Calculated properties

- ZrNbO$_4$ (C2/m): r²SCAN magnetic moment 0.0 μB/atom
- Ni$_4$FeS$_4$ (I$\bar{4}$2m): r²SCAN magnetic moment 0.0 μB/atom
- V$_3$FeO$_6$ (R3): PBEsol (remark: doubtful: it relaxed to a cell whose proportions differ from the given one's by over 8%) magnetic moment 0.1 μB/atom
- CaTi$_5$O$_{11}$ (Pnma): HSE06 magnetic moment 0.0 μB/atom
- CoIn$_2$GeO$_6$ (R3): r2SCAN+U magnetic moment 0.0 μB/atom
- high-temperature cubic Ni$_3$Sn: r²SCAN magnetic moment 0.0 μB/atom
- Gd$_3$RuO$_7$ (Cmcm), (010) in-plane biaxial strain of -0.75%: PBEsol magnetic moment 2.2 μB/atom
- molybdenum oxydichloride (MoOCl$_2$) (C2/m): RPBE (remark: it relaxed far from the starting structure) magnetic moment 0.0 μB/atom
- LaFe$_3$O$_6$ (Pna2$_1$): r2SCAN+U+rVV10 magnetic moment 0.0 μB/atom
- CsRbMn$_2$Br$_6$ (C2/c): r2SCAN+U+rVV10 magnetic moment 0.0 μB/atom
- La$_3$AlS$_6$ (Cmc2$_1$): r2SCAN+rVV10 magnetic moment 0.0 μB/atom
- BaTi$_4$Cu$_2$ (Cmcm): r²SCAN (remark: the magnetic order is undecided) magnetic moment 0.1 μB/atom